Computed values

Y3Se4 in C2/m
functional: r2SCAN+rVV10
rigidity modulus: 40 GPa
Young's modulus: 100 GPa

tetragonal Sr2Ag3Zn4In in P-4m2, #115
functional: r2SCAN
electron occupation of the 4d subshell per silver atom: 9.9
mean energy of the filled silver 4d states measured from the Fermi level: -5.15 eV
electron occupation of the 3d subshell per zinc atom: 10
mean energy of the filled zinc 3d states measured from the Fermi level: -7.48 eV
electron occupation of the 5s subshell per indium atom: 1.6
mean energy of the filled indium 5s states measured from the Fermi level: -5.50 eV

rhombohedral Y2Rh in R-3m, #166, on the lattice of La2Rh
functional: HSE06
remark: doubtful: it relaxed to a cell whose proportions differ from the given one's by over 8%
lowest q = 0 optical phonon frequency ν_opt (minus sign if imaginary): 109.0 1/cm

CsInNpBr6 in P312
functional: r2SCAN+rVV10
magnitude of the Np spin magnetic moment with spin-orbit coupling: 2.86 Bohr magnetons

Ta5N6 in C2/m
functional: r2SCAN
mass density: 13.47 g/cm3
energy relative to competing phases: 107 meV per atom
energy of cohesion: 7.45 eV per atom
total density of states (TDOS) at E_F: 0.36 per eV per atom

double perovskite tricalcium tungstate, +1% biaxial strain in the (100) plane
functional: r2SCAN
strain energy per atom: 1.760 meV per atom
average in-plane stress (tensile positive): 2.407 GPa

triclinic Nb2S9 in P-1, #2, fluorine replacing sulfur (F_S), site 2i at 0.4 0.09 0.21
functional: r2SCAN+rVV10 with HSE06 band edges
emission linewidth at 300 K for electron capture by the 0 charge state: 0.26 eV

cubic MgRhIrGe in F-43m, #216
functional: r2SCAN
ħω_p (intraband, unscreened): 3.97 eV
lowest plasmon frequency: 19.79 eV
absorptance averaged over the solar spectrum in the opaque limit: 47 %
daylight transmission at 10 nm thickness: 25 %
interband ε_2 averaged over 800–2500 nm: 27

triclinic Fe14O15 in P-1, #2
functional: r2SCAN+U
remark: without LO-TO splitting
highest optical phonon frequency at Γ: 541 1/cm

trigonal AlRu2O6 in P321, #150
functional: r2SCAN
total magnetic moment per atom: 0.00 μB/atom

tetragonal Mn3Co4Ge in I4/mmm, #139
functional: r2SCAN
CIELAB lightness: 76

tetragonal Ba2WMoO8 in I-4, #82, at 600 K
functional: r2SCAN
κ_L ∥ a (within one 100 nm grain): 1.2 W m-1 K-1
κ_L along b in a single 100 nm grain: 1.2 W m-1 K-1
intragrain lattice thermal conductivity along c for a grain size of 100 nm: 1.1 W m-1 K-1

tetragonal KTlCl4 in I41/a, #88, electrons in the conduction band
functional: r2SCAN+SOC
maximum power factor divided by relaxation time at 300 K with a Seebeck coefficient magnitude of at least 100 μV/K: 3.2 ×10¹⁰ W/(m K² s)

AlGaN2(10-10) covered by ZrAg
functional: r2SCAN with HSE06 band edges
remark: this method failed its lab check
E_c − E_F at the interface: 0.92 eV
E_F − E_v at the interface: 3.26 eV

orthorhombic HfPtCu in Pnma, #62
functional: r2SCAN
cell volume per atom: 16.1 Å^3/atom

orthorhombic BaCaO2 in Pnma, #62, self-localized electron
functional: r2SCAN
remark: no self-trapped carrier was found
stabilisation energy of the self-trapped state: 0.00 eV